Calculations on LaSbF8 (P-1) with r2SCAN yield a volume of the conventional unit cell of 423.0 Å³ and a number of formula units Z of 2.

With PBEsol, we obtain for BaSrSbF (P4/nmm) a cell volume of 245.7 Å³ and a number of atoms in the cell of 8.

Calculations on TiMnCoSn (F-43m) with r2SCAN yield a unit cell volume of 218.5 Å³, a number of atoms in the cell of 16 and a volume per atom of 13.66 Å³.

Calculations on SrMgZnN2 (I4mm) with HSE06 yield a conventional cell volume (10 atoms) of 161.9 Å³.

Calculations on LaZn2Al2 (I4/mmm) with r2SCAN yield a unit cell volume of 197.5 Å³ and a number of formula units Z of 2.

With r2SCAN, we obtain for MgTa (P21/m) a unit-cell volume of 739.4 Å³ and a number of atoms in the cell of 36.

With r2SCAN, we obtain for Li4BeH6 (Cc) a conventional cell volume (Z = 4) of 397.3 Å³.

Calculations on Cr2In (I4/mmm) with PBEsol yield a conventional cell volume (Z = 2) of 84.65 Å³.

With PBEsol, we obtain for Ti5Se2S2 (C2/m) a unit-cell volume (18 atoms) of 299.1 Å³ and a volume per atom of 16.62 Å³.

With PET-MAD-S 1.6 (machine-learned potential), we obtain for AgPSe (Pnma) a cell volume V (12 atoms) of 275.3 Å³ and a volume per atom of 22.94 Å³.

With PBE, we obtain for Cs2GeCl6 (Fm-3m) a unit cell volume of 1207 Å³ and a number of atoms in the cell of 36.

Calculations on Sc4Rh8Zn2InGe (C2/m) with PBEsol yield a unit cell volume (32 atoms) of 476.4 Å³ and a volume per atom of 14.89 Å³.